Simulation summary

compound & symmetry & case & functional & result \\
\hline
Li$_{4}$SrCu$_{3}$F$_{12}$ & Im$\bar{3}$, no. 204 & - & r2SCAN+U & shortest Cu–F bond length 1.91 angstrom; shortest Li–F bond length 1.99 angstrom; shortest Sr–F bond length 2.64 angstrom \\
Ge4SSeTe2 & R3m & -1% biaxial strain in the (0001) plane & r2SCAN & strain component in the direction normal to (0001) 1.595 % \\